[r2SCAN+rVV10] Ba₃FeUS₆ in R3̄c, rhombohedral: average Bader charge of Ba = 1.48 e, average Bader charge of Fe = 1.13 e, average Bader charge of U = 2.02 e, average Bader charge of S = -1.26 e
[DFT (r2SCAN)] K₃MnH₅ in I4/mcm, tetragonal: average Bader charge of K = 0.80 e, average Bader charge of Mn = 0.97 e, average Bader charge of H = -0.67 e
[r2SCAN+rVV10] Ba₂Pt in P3̄m1, trigonal: average Bader charge of Ba = 0.86 e, average Bader charge of Pt = -1.72 e
[DFT (r2SCAN)] HfZrPt₄Al₂ in P6̄m2, hexagonal: average Bader charge of Hf = 1.96 e, average Bader charge of Zr = 1.90 e, average Bader charge of Pt = -1.98 e, average Bader charge of Al = 2.02 e
[r2SCAN+rVV10] CuHgSCl in Pmma, orthorhombic: average Bader charge of Cu = 0.60 e, average Bader charge of Hg = 0.61 e, average Bader charge of S = -0.55 e, average Bader charge of Cl = -0.66 e
[DFT (r2SCAN)] L21 Co₂ZnGe: average Bader charge of Co = -0.16 e, average Bader charge of Zn = 0.34 e, average Bader charge of Ge = -0.02 e
[r2SCAN+U] Na2AgMnCl5 in Cmc21: average Bader charge of Na = 0.89 e, average Bader charge of Ag = 0.60 e, average Bader charge of Mn = 1.45 e, average Bader charge of Cl = -0.77 e
[r2SCAN+rVV10] Ca₂MgBi₂ in Ibam, orthorhombic: average Bader charge of Ca = 1.41 e, average Bader charge of Mg = 1.49 e, average Bader charge of Bi = -2.15 e
[DFT (r2SCAN)] MnCu₄Zn₃ in R3̄m, rhombohedral: average Bader charge of Mn = 0.64 e, average Bader charge of Cu = -0.27 e, average Bader charge of Zn = 0.14 e
[r2SCAN+rVV10] GeO in I4/m, tetragonal: average Bader charge of Ge = 1.31 e, average Bader charge of O = -1.31 e
[r2SCAN+rVV10] RbHgSb in P63/mmc: average Bader charge of Rb = 0.77 e, average Bader charge of Hg = -0.29 e, average Bader charge of Sb = -0.48 e
[DFT (r2SCAN)] Hf₃NbZn₁₂ in P4/mmm, tetragonal: average Bader charge of Hf = 1.37 e, average Bader charge of Nb = 0.81 e, average Bader charge of Zn = -0.41 e
[DFT (r2SCAN)] Ca₃Cu₈Ag in R3m, rhombohedral: average Bader charge of Ca = 1.31 e, average Bader charge of Cu = -0.44 e, average Bader charge of Ag = -0.38 e
[DFT (r2SCAN)] BaTi₂F₁₀ in C2/c, monoclinic: average Bader charge of Ba = 1.80 e, average Bader charge of Ti = 2.54 e, average Bader charge of F = -0.69 e
[r2SCAN+U] CsTi₃Si₂O(PO₄)₆ in C2/c, monoclinic: average Bader charge of Cs = 0.93 e, average Bader charge of Ti = 2.42 e, average Bader charge of Si = 3.37 e, average Bader charge of P = 3.91 e, average Bader charge of O = -1.54 e
[DFT (r2SCAN)] Mn₂TaSe₄ in P1̄, triclinic: average Bader charge of Mn = 1.16 e, average Bader charge of Ta = 1.68 e, average Bader charge of Se = -1.00 e
[r2SCAN+rVV10] Pd₂IrTe₆ in C2/m, monoclinic: average Bader charge of Pd = -0.16 e, average Bader charge of Ir = -0.39 e, average Bader charge of Te = 0.12 e
[DFT (r2SCAN)] La₂Ni₄AuSi₃ in P4̄m2, tetragonal: average Bader charge of La = 1.57 e, average Bader charge of Ni = -0.46 e, average Bader charge of Au = -0.76 e, average Bader charge of Si = -0.17 e
[r2SCAN+U+rVV10] CuRe2(NH3)4O8 in P-1: average Bader charge of Cu = 1.14 e, average Bader charge of Re = 2.92 e, average Bader charge of O = -0.95 e, average Bader charge of N = -1.16 e, average Bader charge of H = 0.44 e
[DFT (r2SCAN)] Heusler Ni₂TiIn: average Bader charge of Ni = -0.74 e, average Bader charge of Ti = 1.39 e, average Bader charge of In = 0.09 e
[DFT (r2SCAN)] La₂Co₃ in Cmce, orthorhombic: average Bader charge of La = 1.08 e, average Bader charge of Co = -0.72 e
[r2SCAN+U] KMn3FeO8 in Cm: average Bader charge of K = 0.88 e, average Bader charge of Mn = 2.02 e, average Bader charge of Fe = 1.93 e, average Bader charge of O = -1.11 e
[r2SCAN+U] KTl2NpBr6 in P21/c: average Bader charge of K = 0.85 e, average Bader charge of Tl = 0.72 e, average Bader charge of Np = 2.00 e, average Bader charge of Br = -0.71 e
[DFT (r2SCAN)] UCr₂Al₂₀ in Fd3̄m, cubic: average Bader charge of U = 0.88 e, average Bader charge of Cr = -1.63 e, average Bader charge of Al = 0.12 e
[DFT (r2SCAN)] La₅RuPb₃ in P6₃/mcm, hexagonal: average Bader charge of La = 1.30 e, average Bader charge of Ru = -1.60 e, average Bader charge of Pb = -1.63 e
[DFT (r2SCAN)] Ni₆GaAl₂ in P3̄m1, trigonal: average Bader charge of Ni = -0.68 e, average Bader charge of Ga = 0.24 e, average Bader charge of Al = 1.92 e
[DFT (r2SCAN)] MgCu₃P₂ in C2/m, monoclinic: average Bader charge of Mg = 1.68 e, average Bader charge of Cu = 0.14 e, average Bader charge of P = -1.05 e
[DFT (r2SCAN)] SrGeV2O8 in C2/c: average Bader charge of Sr = 1.70 e, average Bader charge of Ge = 2.62 e, average Bader charge of V = 2.28 e, average Bader charge of O = -1.11 e
[DFT (r2SCAN)] K3NaTh2O6 in C2/c: average Bader charge of K = 0.82 e, average Bader charge of Na = 0.87 e, average Bader charge of Th = 2.63 e, average Bader charge of O = -1.43 e
[DFT (r2SCAN)] wolframite-type InNbO₄: average Bader charge of In = 2.05 e, average Bader charge of Nb = 2.88 e, average Bader charge of O = -1.23 e
[DFT (r2SCAN)] CaLaAu₂ in Amm2, orthorhombic: average Bader charge of Ca = 1.40 e, average Bader charge of La = 1.49 e, average Bader charge of Au = -1.45 e
[r2SCAN+U] RbSrPuCl₆ in P3̄1c, trigonal: average Bader charge of Rb = 0.90 e, average Bader charge of Sr = 1.64 e, average Bader charge of Pu = 2.07 e, average Bader charge of Cl = -0.77 e